Calculated properties

According to r2SCAN+rVV10, calcium fluoride (CaF) (space group P4/nmm, no. 129) has an ε′(633 nm) of -0.03 and an ε″(633 nm) of 0.62.
According to r²SCAN, SrZnSbH (space group P4/nmm, no. 129) has an ε′(633 nm) of 15 and an ε″(633 nm) of 0.18.
At the r2SCAN+rVV10 level, strontium calcium rhodium silicide (SrCaRhSi) (space group R3m, no. 160) shows an ε′(633 nm) of -7.2 and an ε″(633 nm) of 7.3.
According to r²SCAN, Sc3Ni2Ir intermetallic (space group P4/mmm, no. 123) has an ε′(633 nm) of -3.3 and an ε″(633 nm) of 8.7.
According to r²SCAN, YMg3 (space group Pm-3m) has an ε′(633 nm) of -5.6 and an ε″(633 nm) of 10.
At the r²SCAN level, DyCu4In intermetallic (space group F-43m, no. 216) shows an ε′(633 nm) of -20 and an ε″(633 nm) of 39.
According to r²SCAN, niobium tungsten boride (NbWB) (space group Cmcm, no. 63) has an ε′(633 nm) of 5.4 and an ε″(633 nm) of 25.
According to r²SCAN, SrAg3Au (space group I4mm) has an ε′(633 nm) of -8.0 and an ε″(633 nm) of 14.
At the r²SCAN level, SrGa2 intermetallic (space group P6/mmm, no. 191) shows an ε′(633 nm) of -2.6 and an ε″(633 nm) of 15.
According to r²SCAN, Sc4Mg3Rh intermetallic (space group P4/mmm, no. 123) has an ε′(633 nm) of -3.9 and an ε″(633 nm) of 13.
According to r²SCAN, CaNiGa4 intermetallic (space group Cmcm, no. 63) has an ε′(633 nm) of -13 and an ε″(633 nm) of 27.
According to r²SCAN, Zr6O2N (space group Pnnm) has an ε′(633 nm) of 4.6 and an ε″(633 nm) of 18.
At the r²SCAN level, Ba2MgPd4Ga3 intermetallic (space group P-4m2, no. 115) shows an ε′(633 nm) of -9.4 and an ε″(633 nm) of 12.
According to r²SCAN, Sc5Cu2Al4 (space group Pbam) has an ε′(633 nm) of -0.58 and an ε″(633 nm) of 22.
At the r²SCAN level, lanthanum iron copper nitride (La2FeCuN) (space group P4/mmm, no. 123) shows an ε′(633 nm) of 0.87 and an ε″(633 nm) of 14.
According to r2SCAN+rVV10, barium palladium phosphide (Ba2PdP2) (space group C2/m, no. 12) has an ε′(633 nm) of 4.7 and an ε″(633 nm) of 8.4.
At the r2SCAN+rVV10 level, Sr2Eu2P2O (space group I4/mmm, no. 139) shows an ε′(633 nm) of 7.0 and an ε″(633 nm) of 2.7.
According to r2SCAN+rVV10, La3P2S (space group Immm, no. 71) has an ε′(633 nm) of 8.2 and an ε″(633 nm) of 3.3.
At the r²SCAN level, palladium platinum antimonide (Pd5PtSb2) (space group Pbam, no. 55) shows an ε′(633 nm) of 5.1 and an ε″(633 nm) of 38.
At the r²SCAN level, ScPd2Al intermetallic (space group P63/mmc, no. 194) shows an ε′(633 nm) of -1.8 and an ε″(633 nm) of 7.2.
According to r²SCAN, MnRh intermetallic (space group Cmmm, no. 65) has an ε′(633 nm) of -1.7 and an ε″(633 nm) of 35.
At the r²SCAN level, Ti4Fe3Ni intermetallic (space group Pmmm, no. 47) shows an ε′(633 nm) of 3.4 and an ε″(633 nm) of 23.
According to r²SCAN, V2Ir9Pt (space group P4/mmm) has an ε′(633 nm) of -15 and an ε″(633 nm) of 44.
At the r²SCAN level, Ba2MgPt4Sn3 intermetallic (space group P-4m2, no. 115) shows an ε′(633 nm) of -4.9 and an ε″(633 nm) of 14.